With r²SCAN with hybrid band edges, we obtain for a-Sc$_{0.8}$Sm$_{0.2}$O$_{0.91}$N$_{0.39}$ on top of 4H-SiC (remark: a learned potential made the glass; 4f levels left out) a valence band offset (VBO, barrier for holes) of 0.572 eV.
With DFT (PBEsol), we obtain for Hg2MgSeTe2 [Imm2] (at 3 GPa) (remark: without LO-TO splitting) a maximum zone-center phonon frequency (no LO-TO splitting) of 306 cm^-1.
Calculations on the $\mathrm{S_{Se}}$ defect in 2H-molybdenum sulfide selenide [P6$_3$mc] (optimal growth conditions for forming the defect) with r²SCAN+rVV10 with HSE06 band edges yield a defect formation enthalpy with the Fermi energy at midgap of -0.02 eV.
Calculations on dichlorodifluoromethane (CCl$_2$F$_2$) [Fdd2] with r²SCAN+rVV10 yield a shear modulus of 3.4 GPa, an E-modulus of 9.2 GPa, a Poisson ratio of 0.33, a D$_{calc}$ of 2.14 g/cm3, an inverse volume compressibility of 9.1 GPa and a universal anisotropy index A^U of 1.1.